Crystal; Space group; Method; Result
tetragonal strontium sulfate; I41/amd; DFT (LDA); "volume of the unit cell 320.9 Å³; number of atoms in the cell 24"
cubic aluminium phosphide; -; DFT-r2SCAN; "volume of the unit cell 164.4 Å³; number of formula units Z 4"
tetragonal SrRhZn; P4/nmm; PET-MAD-S 1.6 (machine-learned potential); volume of the unit cell (Z = 2) 134.7 Å³
BaFeGaO4; Cmc21; DFT-r2SCAN; volume of the unit cell (Z = 8) 861.3 Å³
monoclinic WRuIr2Pt; P21/m; DFT-r2SCAN; "volume of the unit cell 144.9 Å³; number of atoms in the cell 10"
double perovskite Ba2ZnMoO6; -; r2SCAN+U; volume of the unit cell (40 atoms) 533.6 Å³
PuAsTe; P4/nmm; r2SCAN+rVV10; "volume of the unit cell 153.5 Å³; number of atoms in the cell 6; volume per atom 25.59 Å³"
rhombohedral Tl2In17; R-3m; DFT-r2SCAN; "volume of the unit cell (hexagonal axes) 1599 Å³; number of formula units Z 3"
orthorhombic Hf2TiN; Cmmm; DFT-r2SCAN; "volume of the unit cell 131.0 Å³; number of atoms in the cell 8"
monoclinic WCrO6; P21; DFT-r2SCAN; volume of the unit cell (Z = 2) 208.3 Å³
triclinic Ba3SrN4I2; P1; DFT-HSE06; "volume of the unit cell 262.2 Å³; number of atoms in the cell 10"
Ba2Au4ZnGaIn2; C222; HSE12s; volume of the unit cell (Z = 2) 503.7 Å³